Simulation summary

Within r2SCAN meta-GGA, hexagonal SrTaGe3 (strontium tantalum germanide) (P63/mmc) is found to have a modulus of the tantalum nuclear quadrupole coupling e²Qq/h of 1384 MHz, a position of the highest-frequency peak in the tantalum NQR spectrum of 297 MHz, an electric field gradient Vzz at Ge of 4.78 ×10²¹ V/m², a Ge-site field-gradient asymmetry parameter of 0.67, a modulus of the germanium nuclear quadrupole coupling e²Qq/h of 22.6 MHz and a position of the highest-frequency peak in the germanium NQR spectrum of 3.63 MHz. Within r2SCAN meta-GGA, tetragonal Mg-Ni-Cu compound Mg5NiCu4 (P4/mmm) is found to have a 450 nm reflectance of 74 %, a 550 nm reflectance of 75 %, a 633 nm reflectance of 71 % and a 650 nm reflectance of 70 %. Within HISS, triclinic V-Zn compound V2Zn3 (P-1) is found to have a net spin moment of 0.44 Bohr magnetons per atom. Within HSE06 + SOC, n-type carriers in monoclinic Sc2OSe2 (C2/m) is found to have a S (900 K, doping 1e+18 cm⁻³) of -671 μV/K, a S (900 K, doping 1e+19 cm⁻³) of -472 μV/K, a S (900 K, doping 1e+20 cm⁻³) of -277 μV/K and a S (900 K, doping 1e+21 cm⁻³) of -100 μV/K. molybdenum (Mo) was studied in HSE06+D3, where its Debye temperature equals 521 K. Experimentally, it has a Debye temperature of 440 K (calorimetric, enriched isotope Mo-100, ac calorimetry). monoclinic RhGeS3 (C2/m) was studied in r2SCAN+rVV10, where its me* at 3° from the (100) plane normal equals 0.21 mₑ, its electron effective mass at 3° from the c axis equals 2.0 mₑ and its me* along b equals 2.3 mₑ. monoclinic Ag-Ga-Sn compound Ag2GaSn (P21/m) was studied in r2SCAN meta-GGA, where its Im ε_inter at ħω = 0.5 eV equals 91, its Im ε_inter at ħω = 0.75 eV equals 65, its Im ε_inter at ħω = 1 eV equals 52, its Im ε_inter at ħω = 1.25 eV equals 44, its Im ε_inter at ħω = 1.5 eV equals 30 and its Im ε_inter at ħω = 2 eV equals 19. Ru2MnGe (Fm-3m) was studied in DFT (PBE), where its E_f equals -0.24 eV atom⁻¹. Within HSE06+D3, a sheet of GaSe (two layers, parallel, Se over a deeper Se) is found to have a length of lattice vector a of 3.773 Å, an average nearest-neighbor distance ⟨dNN⟩ of 2.454 Å, a height difference Δz between the highest and lowest atoms of 12.92 Å and a center-to-center interlayer distance of 8.175 Å. Within r2SCAN meta-GGA, Li2Fe12P7 (P-6) (remark: the magnetic order is undecided) is found to have a site magnetic moment (max.) of 2.69 μB, a μ_0M_s of 0.00 T, a magnitude of the spin polarisation P at the Fermi energy of 0.00 % and a ferromagnetic stabilization energy relative to the lowest competing magnetic order of -38 meV per magnetic atom. Within r2SCAN+rVV10, Tl2ReCl6 (Fm-3m) is found to have a mean combined spin moment of each Re atom and the polarization it induces of 3 μB. Within r2SCAN meta-GGA, rhombohedral Ni3ZrS3 (nickel zirconium sulfide) (R-3) is found to have a resistivity × MFP, worst axis of 124 ×10⁻¹⁶ Ω m². Within r2SCAN meta-GGA, η-Mo4Ni2C is found to have a bulk elastic modulus of 289 GPa. tetragonal Co-Ni-Cu compound CoNi3Cu2 (P4mm) was studied in PBEsol+DMFT, where its max. long-lived d moment (PM state) equals 1.226 μB, its largest instantaneous d-shell magnetic moment equals 1.728 μB and its quasiparticle mass enhancement 1/Z equals 2.652. Within r2SCAN + SOC, n-type carriers in monoclinic Sr6Te3SeS2 (C2/m) is found to have a S (600 K, doping 1e+18 cm⁻³) of -579 μV/K, a S (600 K, doping 1e+19 cm⁻³) of -382 μV/K, a S (600 K, doping 1e+20 cm⁻³) of -193 μV/K and a S (600 K, doping 1e+21 cm⁻³) of -54 μV/K. Within r2SCAN meta-GGA, trigonal CaGaIrO6 (calcium gallium iridium oxide) (P-31c) is found to have a volume scaling exponent of the magnetic moment of 0.22 and a bulk modulus under hydrostatic loading of 97.7 GPa. Within r2SCAN meta-GGA, orthorhombic Ti-Nb-Au-Al compound TiNbAuAl (Pmmm) is found to have a net spin moment of 0.00 Bohr magnetons per atom. AgAl5 (P-3m1) was studied in EAM (force field), where its lowest zone-centre optic mode frequency (negative when imaginary) equals 50.21 cm^-1. Within r2SCAN meta-GGA, AgHgPS4 (Pc) is found to have a dNN(P–S) of 2.05 Å, a dNN(Ag–S) of 2.56 Å and a dNN(Hg–S) of 2.56 Å. monoclinic Ca2MoF8 (calcium molybdenum fluoride) (C2/m) was studied in r2SCAN+U, where its Ca rms displacement from equilibrium along a, ⟨u_a²⟩^(1/2), at 298 K equals 0.102 Å, its RMS atomic displacement (Ca, b axis, 298 K) equals 0.086 Å, its root mean square atomic displacement (Ca, ∥ c, 298 K) equals 0.099 Å, its Mo rms displacement from equilibrium along a, ⟨u_a²⟩^(1/2), at 298 K equals 0.077 Å, its RMS atomic displacement (Mo, b axis, 298 K) equals 0.073 Å and its root mean square atomic displacement (Mo, ∥ c, 298 K) equals 0.095 Å. Within r2SCAN meta-GGA, orthorhombic Ti-Cr-Co compound TiCrCo (Imma) is found to have an E_f of -0.06 eV atom⁻¹. Within r2SCAN meta-GGA, the (100) surface plane of monoclinic Nb2Se (niobium selenide) (C2/m) (Se-terminated, with 2 Nb beneath) is found to have a displacement of surface selenium atoms away from the middle of the slab of 0.03 Å. Within r2SCAN meta-GGA, monoclinic Y-Ru-Zn compound Y2RuZn2 (C2/m) is found to have an Y 4d orbital occupancy per atom of 2.2, a band center ε_4d − EF of occupied Y states of -1.93 eV, a Ru 4d orbital occupancy per atom of 7.8, a band center ε_4d − EF of occupied Ru states of -1.87 eV, a Zn 3d orbital occupancy per atom of 9.9 and a band center ε_3d − EF of occupied Zn states of -7.30 eV. Rh2Co3PtAl2 (Pmmm) was studied in MACE-MPA-0 (machine-learned potential), where its Voigt–Reuss–Hill shear modulus equals 67.56 GPa, its E_VRH equals 180.9 GPa, its Poisson's ratio from the Hill-averaged bulk and shear moduli equals 0.339, its speed of sound (longitudinal, polycrystalline) equals 5.256 km s⁻¹, its transverse sound velocity vt of the polycrystalline aggregate equals 2.597 km s⁻¹ and its elastic-constant Debye temperature TD equals 368.3 K.